YbMgSn (P-62m) | r²SCAN | N_5d(EF) of Yb in states/(eV·Yb atom): 0.070 | N_4f(EF) of Yb in states/(eV·Yb atom): 0.32 | N_5s(EF) of Sn in states/(eV·Sn atom): 0.001 | N_5p(EF) of Sn in states/(eV·Sn atom): 0.055
Cd6S5Se (P31m) | HSE | a: 7.272 Å | unit-cell parameter c: 6.826 Å | density: 4.854 g/cc | nearest-neighbor distance averaged over all atoms: 2.557 Å | average distance between S and its 4 nearest neighbours: 2.552 Å
ZrSnPtS6 (P3m1) | rev-vdW-DF2 | atomic volume: 21 A^3/atom
BaWF7 (P2_1/c) | r2SCAN+U | formation enthalpy: -3.2 eV atom⁻¹
Ca2CuRuO6 (C2) | r²SCAN | hull distance: 58 meV per atom | cohesive energy Ec: 5.04 eV atom⁻¹ | density: 5.08 g/cc
LaSF (P4/nmm), p-type conduction | HSE06 + SOC | peak relaxation-time-normalized power factor at 300 K: 11 ×10¹⁰ W/(m K² s) | peak relaxation-time-normalized power factor at 600 K: 35 ×10¹⁰ W/(m K² s) | peak relaxation-time-normalized power factor at 900 K: 62 ×10¹⁰ W/(m K² s)
AgInCr4S8 thiospinel, temp. 600 K | r²SCAN | frequency ω at which the normalized cumulative κL reaches 50%: 37 1/cm | frequency ω at which the normalized cumulative κL reaches 90%: 157 1/cm
Ga2S3 (I4_1md) | r2SCAN and r2SCAN+rVV10 | n (E ⊥ c): 2.180 | refractive index for light polarized along the c axis: 2.135
monoclinic HfO2 (P21/c), Ca on Hf's site next to La on Hf's site | HSE (remark: the host may rearrange around Ca_Hf–La_Hf(0); the host may rearrange around Ca_Hf–La_Hf(-1)) | acceptor ionization energy (0/1−): 0.79 eV | Ec − ε(0/1−): 4.90 eV
WZnAl2 (I4/mmm) | GGA-PBEsol | elastic constant C33: 346.8 GPa | elastic constant C44: 113.1 GPa | Hill-averaged Poisson ratio: 0.213 | polycrystalline longitudinal sound velocity: 6.043 km/s | shear sound speed (polycrystalline): 3.648 km/s | Debye temperature from elastic constants: 492.5 K
PtAlSi (F-43m) | r²SCAN (remark: metallic, and in good metals electrons carry most of the heat) | Pugh ratio (K/G): 3.80 | longitudinal wave velocity: 5.13 km/s | vt: 2.26 km/s | average speed of sound: 2.55 km/s | Debye characteristic temperature: 300 K | theoretical minimum κL: 0.84 W m-1 K-1
Sc3AlO6 (R-3), n-type carriers | r2SCAN + SOC | peak relaxation-time-normalized power factor at 300 K: 12 ×10¹⁰ W/(m K² s) | peak relaxation-time-normalized power factor at 600 K: 24 ×10¹⁰ W/(m K² s) | peak relaxation-time-normalized power factor at 900 K: 29 ×10¹⁰ W/(m K² s)
HfPt2S6 (P-31m) | rev-vdW-DF2 | atomic volume: 21 A^3/atom
chalcopyrite ZnSiAs2 (I-42d) | r2SCAN+rVV10 | density: 4.76 g/cc | energy above the lowest-energy combination of other phases: -112 meV per atom | cohesive energy Ec: 3.42 eV atom⁻¹; vs lab value: density 4.7 g/cm³ (chalcopyrite)
Mg2HfTaN4 (P2/m) | vdW-DF-cx | calculated VBM–CBM gap: 0.0 eV
C15H14BrNO (C2) | r2SCAN+rVV10 | formation enthalpy: -0.1 eV atom⁻¹
V4O7F5 (P1) | r2SCAN+U | average vibrational frequency of the vanadium atoms: 367 1/cm | average vibrational frequency of the oxygen atoms: 454 1/cm | average vibrational frequency of the fluorine atoms: 300 1/cm
MnCoRhGa (F-43m) | r²SCAN | number of 4s electrons per gallium atom in filled states: 1.2 | occupied Ga 4s band center relative to the Fermi level: -7.46 eV | number of 4p electrons per gallium atom in filled states: 2.6 | occupied Ga 4p band center relative to the Fermi level: -3.80 eV
HfAgAuIn (F-43m) | r²SCAN | ε″ (interband, 0.5 eV): 6.7 | ε″ (interband, 0.75 eV): 14 | ε″ (interband, 1 eV): 14 | ε″ (interband, 1.25 eV): 18 | ε″ (interband, 1.5 eV): 22 | ε″ (interband, 2 eV): 22
Mg3CuGa3Ge2 (P-62m) | r²SCAN | real part of the dielectric function at 633 nm: -6.1 | Im(ε) at 633 nm: 48
Ti5IrPd4 (P4/mmm) | r²SCAN | shear modulus μ: 66.4 GPa | modulus of elasticity in tension: 177 GPa | Poisson ratio (ν): 0.33 | density: 9.26 g/cc | bulk modulus of elasticity: 176 GPa | elastic anisotropy (universal index): 0.81
Zr3Rh2PdAl3 (P-62m) | DFT-LDA | atomic volume: 17 A^3/atom
C8H15NO6 (P2_1) | r2SCAN+rVV10 | electric field gradient Vzz at N: -6.86 ×10²¹ V/m² | asymmetry parameter of the electric field gradient at N: 0.36 | N quadrupolar coupling constant CQ (absolute value): 3.39 MHz | highest zero-field quadrupole resonance frequency of the N nuclei: 2.85 MHz
Ca2ZnSb2 (Ibam) | r2SCAN+rVV10 | Zn quadrupolar coupling constant CQ (absolute value): 4.36 MHz | highest zero-field quadrupole resonance frequency of the Zn nuclei: 1.31 MHz | electric field gradient Vzz at Sb: -14.4 ×10²¹ V/m² | asymmetry parameter of the electric field gradient at Sb: 0.38 | Sb quadrupolar coupling constant CQ (absolute value): 189 MHz | highest zero-field quadrupole resonance frequency of the Sb nuclei: 55.3 MHz